DFT results

## H6K2MgZn [Fm-3m]
MS-PBEl results
unit cell volume: 501.2 Å³
number of formula units Z: 4

## AsPdSb [Pmn21]
LDA results
unit cell volume (6 atoms): 122.9 Å³
volume per atom: 20.49 Å³

## MgO3Se [R-3]
r²SCAN+rVV10 results
unit cell volume (hexagonal axes): 389.1 Å³
number of formula units Z: 6

## AsBr6Cs2Tl [Fm-3m]
r²SCAN+rVV10 results
unit cell volume (40 atoms): 1466 Å³

## CdIn2F8 [C2/m]
r2SCAN results
unit cell volume: 313.1 Å³
number of atoms in the cell: 22

## KLaSe6Sn2 [P4/mmm]
PET-OMat-S (machine-learned potential) results
unit cell volume: 300.3 Å³
number of formula units Z: 1
volume per atom: 30.03 Å³

## Cl6PbRb2 [Fm-3m]
r²SCAN+rVV10 results
unit cell volume: 1039 Å³
number of atoms in the cell: 36
volume per atom: 28.87 Å³

## AuBaSrZn [R3m]
LDA results
unit cell volume (hexagonal axes, Z = 3): 401.5 Å³
volume per atom: 33.46 Å³

## AgBr6Fr2Pu [Fm-3m]
r²SCAN+U results
unit cell volume (40 atoms): 1499 Å³

## YAH (AlO3Y)
PBE results
unit cell volume (10 atoms): 119.8 Å³

## Br2Cl4Cs2Pu [I4/mmm]
r²SCAN+U results
unit cell volume: 641.7 Å³
number of atoms in the cell: 18

## N3Ta2V [P63/mmc]
LDA results
unit cell volume: 116.8 Å³
number of atoms in the cell: 12